C10H8CdN2O2S2 (space group P21/c) | r2SCAN+rVV10 | occupation n_2p per N atom 2.4 | VBM-referenced center of mass of the occupied N 2p partial DOS -6.90 eV | occupation n_1s per H atom 0.7 | VBM-referenced center of mass of the occupied H 1s partial DOS -6.37 eV | occupation n_4d per Cd atom 10 | VBM-referenced center of mass of the occupied Cd 4d partial DOS -7.21 eV
Pt1 Sb1 Ti6 (space group Pm-3) | r²SCAN | occupation n_5p per Sb atom 3.8 | DOS-weighted average of E − EF over occupied Sb 5p states -4.16 eV
Ge2 La6 Si1 Te3 (space group C2/m) | r2SCAN+rVV10 | occupation n_5d per La atom 2.0 | occupation n_4f per La atom 0.1 | DOS-weighted average of E − EF over occupied La 4f states -1.17 eV | occupation n_4s per Ge atom 1.4 | DOS-weighted average of E − EF over occupied Ge 4s states -7.05 eV | occupation n_4p per Ge atom 3.2
Ag4 Gd1 Y3 (space group P4/mmm) | r²SCAN | occupation n_4d per Ag atom 9.7 | DOS-weighted average of E − EF over occupied Ag 4d states -5.21 eV
C5H5N6NaO (space group P21/c) | r2SCAN+rVV10 | occupation n_1s per H atom 0.6 | VBM-referenced center of mass of the occupied H 1s partial DOS -5.87 eV
C10H12N2NiO6S2 (space group P-1) | r2SCAN+rVV10 | occupation n_2p per N atom 3.6 | VBM-referenced center of mass of the occupied N 2p partial DOS -5.30 eV | occupation n_1s per H atom 0.6 | VBM-referenced center of mass of the occupied H 1s partial DOS -6.96 eV | occupation n_3d per Ni atom 8.2 | VBM-referenced center of mass of the occupied Ni 3d partial DOS -1.60 eV
YZn2In (space group Pmma) | r²SCAN | occupation n_4d per Y atom 2.5 | DOS-weighted average of E − EF over occupied Y 4d states -2.30 eV | occupation n_3d per Zn atom 10 | DOS-weighted average of E − EF over occupied Zn 3d states -7.99 eV | occupation n_5s per In atom 1.3 | DOS-weighted average of E − EF over occupied In 5s states -6.11 eV
Ga5 Pd2 Sr1 (space group Immm) | r²SCAN | occupation n_4d per Pd atom 9.3 | DOS-weighted average of E − EF over occupied Pd 4d states -3.85 eV | occupation n_4s per Ga atom 1.1 | DOS-weighted average of E − EF over occupied Ga 4s states -6.34 eV | occupation n_4p per Ga atom 2.1 | DOS-weighted average of E − EF over occupied Ga 4p states -3.42 eV
IrTe5 (space group C2/m) | r2SCAN+rVV10 | occupation n_5d per Ir atom 8.0 | DOS-weighted average of E − EF over occupied Ir 5d states -2.99 eV | occupation n_5s per Te atom 1.9 | DOS-weighted average of E − EF over occupied Te 5s states -11.58 eV | occupation n_5p per Te atom 4.0 | DOS-weighted average of E − EF over occupied Te 5p states -3.44 eV
Ga2 In3 Mg8 (space group Cmmm) | r²SCAN | occupation n_4p per Ga atom 3.9 | DOS-weighted average of E − EF over occupied Ga 4p states -2.10 eV
Sr2Pb(OH)8 (space group P21/c) | r²SCAN | occupation n_1s per H atom 0.3 | VBM-referenced center of mass of the occupied H 1s partial DOS -4.74 eV
B1 Cs1 S4 Th1 (space group P21/m) | r2SCAN+rVV10 | occupation n_5p per Cs atom 6.0 | VBM-referenced center of mass of the occupied Cs 5p partial DOS -7.57 eV | occupation n_6d per Th atom 2.2 | occupation n_5f per Th atom 0.6 | VBM-referenced center of mass of the occupied Th 5f partial DOS -1.44 eV | occupation n_2p per B atom 2.3
Mn2Pd3Ge (space group C2/m) | r²SCAN | occupation n_4p per Ge atom 3.1 | DOS-weighted average of E − EF over occupied Ge 4p states -4.04 eV
Br6 Ga2 Sr1 (space group R3) | r2SCAN+rVV10 | occupation n_4s per Ga atom 1.1 | VBM-referenced center of mass of the occupied Ga 4s partial DOS -6.25 eV | occupation n_4p per Ga atom 1.7 | occupation n_4p per Br atom 5.4 | VBM-referenced center of mass of the occupied Br 4p partial DOS -2.04 eV
O10 Te1 V2 Zn3 (space group P21/c) | r²SCAN | occupation n_5p per Te atom 1.8 | VBM-referenced center of mass of the occupied Te 5p partial DOS -4.17 eV | occupation n_2p per O atom 5.0 | VBM-referenced center of mass of the occupied O 2p partial DOS -2.50 eV
Ir1 Mg5 Pt4 (space group P4/mmm) | r²SCAN | occupation n_5d per Ir atom 8.6 | DOS-weighted average of E − EF over occupied Ir 5d states -1.99 eV | occupation n_5d per Pt atom 9.4 | DOS-weighted average of E − EF over occupied Pt 5d states -3.32 eV
C10H10N12NiO2 (space group P21/c) | r2SCAN+rVV10 | occupation n_3d per Ni atom 8.3 | VBM-referenced center of mass of the occupied Ni 3d partial DOS -1.49 eV | occupation n_2p per C atom 2.4 | VBM-referenced center of mass of the occupied C 2p partial DOS -5.55 eV | occupation n_2p per O atom 5.1 | VBM-referenced center of mass of the occupied O 2p partial DOS -4.62 eV
In2 Pd8 Y1 (space group C2/m) | r²SCAN | occupation n_5p per In atom 2.0 | DOS-weighted average of E − EF over occupied In 5p states -3.65 eV
CH4LaNaO7P2 (space group P21/c) | r2SCAN+rVV10 | occupation n_2p per C atom 3.6 | VBM-referenced center of mass of the occupied C 2p partial DOS -3.91 eV | occupation n_3p per P atom 1.2 | VBM-referenced center of mass of the occupied P 3p partial DOS -4.61 eV | occupation n_2p per O atom 5.0 | VBM-referenced center of mass of the occupied O 2p partial DOS -2.47 eV
Ge1 Ni1 Si1 Zr2 (space group C2/m) | r²SCAN | occupation n_4d per Zr atom 3.1 | DOS-weighted average of E − EF over occupied Zr 4d states -2.28 eV | occupation n_3d per Ni atom 8.9 | DOS-weighted average of E − EF over occupied Ni 3d states -2.41 eV | occupation n_4s per Ge atom 1.4 | DOS-weighted average of E − EF over occupied Ge 4s states -9.48 eV
Ni1 Te2 Y6 (space group P-62m) | r2SCAN+rVV10 | occupation n_5p per Te atom 4.4 | DOS-weighted average of E − EF over occupied Te 5p states -4.44 eV
Cl2 O2 U1 (space group Pnma) | r²SCAN | occupation n_6d per U atom 1.7 | VBM-referenced center of mass of the occupied U 6d partial DOS -3.07 eV | occupation n_5f per U atom 2.7 | VBM-referenced center of mass of the occupied U 5f partial DOS -1.93 eV | occupation n_2p per O atom 4.3 | VBM-referenced center of mass of the occupied O 2p partial DOS -2.88 eV
Ga2 Ge4 O14 Ra3 (space group P321) | r²SCAN | occupation n_4p per Ge atom 1.0 | VBM-referenced center of mass of the occupied Ge 4p partial DOS -4.81 eV | occupation n_2p per O atom 5.1 | VBM-referenced center of mass of the occupied O 2p partial DOS -2.73 eV
WO(PO4) (space group C2/c) | r2SCAN+U | occupation n_5d per W atom 3.2 | VBM-referenced center of mass of the occupied W 5d partial DOS -5.24 eV | occupation n_3p per P atom 1.0 | VBM-referenced center of mass of the occupied P 3p partial DOS -7.02 eV | occupation n_2p per O atom 5.0 | VBM-referenced center of mass of the occupied O 2p partial DOS -4.66 eV
Ca4 Ge1 In3 (space group Pmm2) | r²SCAN | occupation n_5s per In atom 1.4 | DOS-weighted average of E − EF over occupied In 5s states -5.27 eV | occupation n_5p per In atom 2.8 | DOS-weighted average of E − EF over occupied In 5p states -1.58 eV | occupation n_4s per Ge atom 1.6 | DOS-weighted average of E − EF over occupied Ge 4s states -7.95 eV
CuMn5Se8 (space group F-43m) | r²SCAN | occupation n_3d per Cu atom 9.7 | DOS-weighted average of E − EF over occupied Cu 3d states -2.39 eV | occupation n_3d per Mn atom 5.3 | DOS-weighted average of E − EF over occupied Mn 3d states -3.63 eV | occupation n_4p per Se atom 4.8 | DOS-weighted average of E − EF over occupied Se 4p states -3.32 eV
Ba1 Ru1 Sn3 (space group I4mm) | r²SCAN | occupation n_5p per Sn atom 2.7 | DOS-weighted average of E − EF over occupied Sn 5p states -2.43 eV
Ag2 Y1 Zn9 (space group R-3m) | r²SCAN | occupation n_4d per Y atom 2.9 | DOS-weighted average of E − EF over occupied Y 4d states -2.67 eV | occupation n_4d per Ag atom 9.9 | DOS-weighted average of E − EF over occupied Ag 4d states -5.01 eV | occupation n_3d per Zn atom 10 | DOS-weighted average of E − EF over occupied Zn 3d states -7.99 eV
As1 Br6 Rb3 (space group P21/c) | r2SCAN+rVV10 | occupation n_4p per Rb atom 6.0 | VBM-referenced center of mass of the occupied Rb 4p partial DOS -9.41 eV | occupation n_4s per As atom 2.0 | VBM-referenced center of mass of the occupied As 4s partial DOS -9.17 eV | occupation n_4p per As atom 2.3 | occupation n_4p per Br atom 5.5
CrPSe3 (space group Pnma) | r2SCAN+rVV10 | occupation n_3d per Cr atom 4.8 | VBM-referenced center of mass of the occupied Cr 3d partial DOS -2.37 eV | occupation n_3p per P atom 2.9 | occupation n_4p per Se atom 4.4 | VBM-referenced center of mass of the occupied Se 4p partial DOS -3.37 eV
H1 Nd1 O1 (space group P4/nmm) | r²SCAN | occupation n_5d per Nd atom 1.4 | VBM-referenced center of mass of the occupied Nd 5d partial DOS -2.72 eV | occupation n_2p per O atom 4.9 | VBM-referenced center of mass of the occupied O 2p partial DOS -2.43 eV | occupation n_1s per H atom 1.3 | VBM-referenced center of mass of the occupied H 1s partial DOS -2.10 eV
Mo1 Nb2 S4 Se2 (space group Cm) | r2SCAN+rVV10 | occupation n_4d per Nb atom 4.0 | occupation n_4d per Mo atom 5.2 | DOS-weighted average of E − EF over occupied Mo 4d states -2.66 eV | occupation n_4p per Se atom 4.2 | DOS-weighted average of E − EF over occupied Se 4p states -3.17 eV | occupation n_3p per S atom 4.4